Calculated properties

* KCu2Cl4F in P21/c: r²SCAN net moment per formula unit 0.00 μB
* MnTcSb2O6 in R3: r²SCAN (remark: the magnetic order is undecided) magnetic moment per formula unit 2.0 μB
* Fe-Pt-Pd-Ni compound FePtPdNi in Pmmm: r2SCAN+rVV10 net magnetic moment 5.07 μB per formula unit
* lithium nickel boride (LiNi12B6) in R-3m: r²SCAN magnetic moment per formula unit 0.00 μB
* Tl3Bi3US8 in R-3m: r2SCAN+rVV10 net moment per formula unit 0.00 μB
* Fe-Co-Pt compound Fe2Co7Pt3 in Cm: HSE12s (remark: another spin order may be lower) magnetic moment 21.88 μB/formula unit
* V-Mo-Ir compound V2MoIr in P4/mmm: r²SCAN magnetic moment per formula unit 0.83 μB
* silver manganese fluoride (AgMn3F10) in C2/m: PBE magnetic moment 12.00 μB per formula unit
* rubidium uranium beryllium phosphide (RbUBe4P4) in P4/mmm: r²SCAN total spin moment 0.00 μB per formula unit
* Na2CoGeO4 in Pmn2_1: r2SCAN+U net moment 0.00 μB/formula unit
* lanthanum vanadate in P2_1/c: r²SCAN total magnetic moment 0.00 μB per formula unit
* thallium neptunium titanium sulfide (Tl3Np2TiS6) in C2/m: r²SCAN net moment 9.0 μB/formula unit